r2SCAN with HSE06's shift predicts that amorphous Ge28Se53S19 (remark: a learned potential made the glass) has a real part of the refractive index at 1550 nm of 2.325.
r2SCAN with HSE06's shift gives a-AsTe9 (remark: a learned potential made the glass) a real part of the refractive index at 1550 nm of 4.922.
r2SCAN with HSE06's shift gives amorphous arsenic-tellurium-selenium (12 at.% As, 50 at.% Te and 38 at.% Se) (remark: a learned potential made the glass) a real part of the refractive index at 1550 nm of 4.142.
r2SCAN with HSE06's shift predicts that amorphous arsenic-antimony-tellurium-sulfur (27 at.% As, 32 at.% Sb, 27 at.% Te and 14 at.% S) (remark: a learned potential made the glass) has a real part of the refractive index at 1550 nm of 4.654.
r2SCAN with HSE06's shift gives amorphous tin-germanium-tellurium (8 at.% Sn, 24 at.% Ge and 68 at.% Te) (remark: a learned potential made the glass) a real part of the refractive index at 1550 nm of 4.696.
r2SCAN with HSE06's shift predicts that amorphous arsenic-tellurium (16 at.% As and 84 at.% Te) has a real part of the refractive index at 1550 nm of 4.672.
r2SCAN with HSE06's shift predicts that amorphous Ga17Se55Te28 (remark: a learned potential made the glass) has a real part of the refractive index at 1550 nm of 3.652.
r2SCAN with HSE06's shift gives amorphous germanium-silicon-phosphorus-tellurium (26 at.% Ge, 7 at.% Si, 14 at.% P and 53 at.% Te) (remark: a learned potential made the glass) a real part of the refractive index at 1550 nm of 4.259.